Compound, Symmetry, Method, Result
cubic Ag₄BrCl₃, No. 221, PET-OMAD-S (machine-learned potential), unit cell volume 167.1 Å³; number of formula units Z 1
HfZrC2, R-3m, PET-OMAD-S (machine-learned potential), conventional cell volume (hexagonal axes) 149.8 Å³; number of formula units Z 3
CuFe2GaTe4, I-42m, HSE06 hybrid DFT, unit cell volume (16 atoms) 458.2 Å³
orthorhombic MoSe₆W, No. 38, r2SCAN+rVV10, conventional cell volume 389.7 Å³; number of formula units Z 2